Calculated properties

We ran rVV10 on Hf3N2 [C2/m, #12] and found that its conventional cell volume (Z = 2) is 142.6 Å³ and its volume per atom is 14.26 Å³.

We ran DFT-LDA on PbLi2 [Fd-3m, #227] and found that its conventional cell volume is 464.8 Å³, its number of atoms in the cell is 24 and its volume per atom is 19.37 Å³.

When MgPd2As [Cmcm] is calculated with DFT (PBEsol), the conventional cell volume (16 atoms) is 256.8 Å³.

When TaNbN2 [P3m1] is calculated with SevenNet-0 (machine-learned potential), the conventional cell volume is 53.34 Å³ and the number of formula units Z is 1.